DFT results

When CdZnSn2O6 [R-3, No. 148] is calculated with HSE, the calculated bandgap energy is 3.0 eV.
When Ba4LaTa3O12 [Im-3m] is calculated with HSE, the calculated bandgap energy is 0.0 eV.
We ran HSE on La2OS2 [P2_1/c, No. 14] and found that its calculated bandgap energy is 3.3 eV.
We ran LDA on Ti2Pt6B [Fm-3m, No. 225] and found that its calculated bandgap energy is 0.0 eV.
When Ba3Fe2CuO8 [Pmmm, No. 47] is calculated with r²SCAN, the calculated bandgap energy is 0.0 eV.
When NbVN2 [Pmm2, No. 25] (3/3 superlattice) is calculated with HSE, the calculated bandgap energy is 0.0 eV.
We ran HSE on LaCu3Se3 [R-3, No. 148] and found that its calculated bandgap energy is 1.8 eV.
When C6H13ClN2 [Cmc2_1, No. 36] (pressure: 3 GPa) is calculated with HSE06+D3(BJ), the calculated bandgap energy is 6.3 eV.